Simulation summary

We ran r2SCAN+rVV10 shifted to the HSE06 gap on Ca1 I4 Yb1 in #12 and found that its index of refraction for 589 nm light polarized perpendicular to the bc-plane is 1.90, its refractive index n along [010] at λ = 589 nm is 1.98 and its nc(589 nm) is 1.98.
We ran r2SCAN+rVV10 shifted to the HSE06 gap on Ag1 Ga1 S1 Te1 in #9 and found that its refractive index (589 nm, nearly ⊥ ab plane) is 3.10, its n(589 nm) at 6° from the a axis is 3.21 and its refractive index n along [010] at λ = 589 nm is 3.22.
When As3 H4 Mn1 N1 S6 in #146 is calculated with r2SCAN shifted to the HSE06 gap, the ordinary refractive index at 589 nm is 2.72 and the nc(589 nm) is 2.48.
When TlU(AsO4)2 in P-3m1 is calculated with r2SCAN+U shifted to the HSE06 gap, the ordinary refractive index at 589 nm is 1.85 and the nc(589 nm) is 1.91.
We ran r2SCAN+U shifted to the HSE06 gap on F6 In1 Li1 Ni1 in #102 and found that its ordinary refractive index at 589 nm is 1.50 and its nc(589 nm) is 1.53.
When CuMnPdO4 in Imma is calculated with r2SCAN+U shifted to the HSE06 gap, the refractive index for 589 nm light polarised parallel to the a-axis is 2.79, the refractive index n along [010] at λ = 589 nm is 4.39 and the nc(589 nm) is 4.17.
When Al1 As3 Cl4 S5 in #11 is calculated with r2SCAN+rVV10 shifted to the HSE06 gap, the n(589 nm) at 35° from the a axis is 2.17, the refractive index n along [010] at λ = 589 nm is 2.22 and the refractive index (589 nm, 21° from c) is 2.34.
When Ag2 Cl6 Na2 Ni1 in #12 is calculated with r2SCAN+U+rVV10 shifted to the HSE06 gap, the n(589 nm) at 26° from the a axis is 1.85, the refractive index n along [010] at λ = 589 nm is 1.91 and the refractive index (589 nm, 46° from c) is 1.92.
When Ag2Cr2TiS6 in P-31m is calculated with r2SCAN shifted to the HSE06 gap, the ordinary refractive index at 589 nm is 4.36 and the nc(589 nm) is 3.51.
When strontium nitride fluoride in #141 is calculated with r2SCAN shifted to the HSE06 gap, the ordinary refractive index at 589 nm is 2.26 and the nc(589 nm) is 2.44.
We ran r2SCAN shifted to the HSE06 gap on Dy2 O14 S1 Te4 in #2 and found that its real part of the refractive index at 589 nm with the electric field 18° off the b axis is 1.94, its refractive index (589 nm, 41° from c) is 2.02 and its n(589 nm) at 20° from the a axis is 2.06.
We ran r2SCAN+rVV10 shifted to the HSE06 gap on CsGdTe2 in R-3m and found that its ordinary refractive index at 589 nm is 2.92 and its nc(589 nm) is 2.65.
When Ca2 Na1 O6 Pu1 in #14 is calculated with r2SCAN shifted to the HSE06 gap, the refractive index (589 nm, 10° from c) is 2.13, the refractive index n along [010] at λ = 589 nm is 2.14 and the n (λ = 589 nm, E nearly ⊥ bc) is 2.18.
We ran r2SCAN shifted to the HSE06 gap on CsSmMo2O8 in P-3m1 and found that its ordinary refractive index at 589 nm is 1.78 and its nc(589 nm) is 1.82.
When KPrCr2O8 in P-3m1 is calculated with r2SCAN shifted to the HSE06 gap, the ordinary refractive index at 589 nm is 1.95 and the nc(589 nm) is 1.99.
We ran r2SCAN shifted to the HSE06 gap on diprotactinium pentoxide in #15 and found that its nc(589 nm) is 1.98, its refractive index n along [010] at λ = 589 nm is 2.04 and its index of refraction for 589 nm light polarized perpendicular to the bc-plane is 2.10.
When Cs1 N2 Pa1 in #166 is calculated with r2SCAN shifted to the HSE06 gap, the ordinary refractive index at 589 nm is 2.69 and the nc(589 nm) is 2.42.
We ran r2SCAN shifted to the HSE06 gap + SOC on Pb2MgSnCl8 in P2/m and found that its refractive index (589 nm, 38° from c) is 2.10, its refractive index n along [010] at λ = 589 nm is 2.14 and its n(589 nm) at 38° from the a axis is 2.14.
When Ba1 Co1 N1 in #62 is calculated with r2SCAN shifted to the HSE06 gap, the refractive index for 589 nm light polarised parallel to the a-axis is 3.36, the refractive index n along [010] at λ = 589 nm is 3.61 and the nc(589 nm) is 3.41.
We ran r2SCAN shifted to the HSE06 gap on H2 Na3 O6 Re1 in #11 and found that its refractive index (589 nm, 19° from c) is 1.84, its refractive index n along [010] at λ = 589 nm is 1.89 and its n(589 nm) at 46° from the a axis is 1.99.
When Cl4 Mo3 S7 in #14 is calculated with r2SCAN+rVV10 shifted to the HSE06 gap, the refractive index (589 nm, nearly ⊥ ab plane) is 2.48, the refractive index n along [010] at λ = 589 nm is 2.72 and the n(589 nm) at 8° from the a axis is 2.78.
When Br6 Ir1 K2 Na1 in #148 is calculated with r2SCAN+rVV10 shifted to the HSE06 gap, the ordinary refractive index at 589 nm is 1.99 and the nc(589 nm) is 2.00.
We ran r2SCAN+U shifted to the HSE06 gap on BaBe2VF8 in R-3 and found that its ordinary refractive index at 589 nm is 1.49 and its nc(589 nm) is 1.48.
We ran r2SCAN+rVV10 shifted to the HSE06 gap on Cl2 I2 Th1 in #12 and found that its refractive index n along [010] at λ = 589 nm is 1.97, its n(589 nm) at 40° from the a axis is 2.04 and its refractive index (589 nm, 38° from c) is 2.23.
When Am4 O11 Pa2 in #5 is calculated with r2SCAN shifted to the HSE06 gap, the refractive index (589 nm, 13° from c) is 2.77, the refractive index n along [010] at λ = 589 nm is 2.77 and the n(589 nm) at 31° from the a axis is 3.21.
When Ba1 O3 Sn2 in #52 is calculated with r2SCAN shifted to the HSE06 gap, the refractive index for 589 nm light polarised parallel to the a-axis is 2.84, the refractive index n along [010] at λ = 589 nm is 2.61 and the nc(589 nm) is 2.65.
We ran r2SCAN+rVV10 shifted to the HSE06 gap on As1 S3 Y1 in #40 and found that its refractive index for 589 nm light polarised parallel to the a-axis is 2.57, its refractive index n along [010] at λ = 589 nm is 2.77 and its nc(589 nm) is 2.75.
We ran r2SCAN shifted to the HSE06 gap on CaAg2MgCl6 in R3 and found that its ordinary refractive index at 589 nm is 1.83 and its nc(589 nm) is 1.80.
We ran r2SCAN+U shifted to the HSE06 gap on Cr1 Mn2 O4 in #2 and found that its n(589 nm) at 42° from the a axis is 2.23, its real part of the refractive index at 589 nm with the electric field 43° off the b axis is 2.27 and its refractive index (589 nm, 35° from c) is 2.37.
When C12H17NO4S in P21 is calculated with r2SCAN+rVV10 shifted to the HSE06 gap, the refractive index n along [010] at λ = 589 nm is 1.64, the refractive index (589 nm, 25° from c) is 1.72 and the n(589 nm) at 23° from the a axis is 1.78.
When Au1 Lu1 Pb1 S3 in #63 is calculated with r2SCAN shifted to the HSE06 gap + SOC, the refractive index for 589 nm light polarised parallel to the a-axis is 3.45, the refractive index n along [010] at λ = 589 nm is 3.97 and the nc(589 nm) is 3.58.
When Na6 O6 U1 in #148 is calculated with r2SCAN shifted to the HSE06 gap, the ordinary refractive index at 589 nm is 1.75 and the nc(589 nm) is 1.77.